DFT results

DFT-LDA gives tetragonal B2NP (P-4m2, tetragonal) (remark: doubtful: it includes the strain energy of another functional's geometry) an E_form of -0.54 eV atom⁻¹.

r2SCAN meta-GGA gives cubic MgCoRuSb (F-43m, cubic) an E_form of -0.07 eV atom⁻¹.

r²SCAN+rVV10 gives tetragonal BaSrSn (P4/nmm, tetragonal) an E_form of -0.76 eV atom⁻¹.

DFT (PBEsol) predicts that hexagonal KSnSb (P6_3mc, hexagonal) has an E_form of -0.33 eV atom⁻¹.

r²SCAN+rVV10 predicts that tetragonal ordered BaTe0.8Se0.2 (I4/m, tetragonal) has an E_form of -2.16 eV atom⁻¹.

LAK predicts that orthorhombic ordered Mg0.5Zn0.5S0.5Se0.5 (I2_12_12_1, orthorhombic) (remark: doubtful: it includes the strain energy of another functional's geometry) has an E_form of -1.26 eV atom⁻¹.

r²SCAN+rVV10 gives AuScO2 (P63/mmc) an E_form of -2.46 eV atom⁻¹.

DFT (PBE) predicts that cubic AuCuIn (F-43m, cubic) has an E_form of 0.09 eV atom⁻¹.

r²SCAN+rVV10 predicts that CdGa2Te2Cl4 (P2/m) has an E_form of -1.00 eV atom⁻¹.

r²SCAN+rVV10 gives tetragonal Li2PbGeS4 (I-42m, tetragonal) an E_form of -0.96 eV atom⁻¹.

r2SCAN meta-GGA gives La6ThO10(O2) (P2/m) an E_form of -3.48 eV atom⁻¹.

r2SCAN meta-GGA predicts that rhombohedral NaNdS2 (R-3m, rhombohedral) has an E_form of -2.08 eV atom⁻¹.

DFT (PBE) predicts that trigonal ZrGeTe (P-3m1, trigonal) has an E_form of -0.52 eV atom⁻¹.

r2SCAN meta-GGA predicts that trigonal CaPr3Ga2 (P-3m1, trigonal) has an E_form of -0.45 eV atom⁻¹.

HSE06 hybrid DFT gives monoclinic ThGe2O6 (C2/m, monoclinic) an E_form of -2.43 eV atom⁻¹.

r2SCAN meta-GGA gives hexagonal TiNbCu2 (P-6m2, hexagonal) an E_form of 0.21 eV atom⁻¹.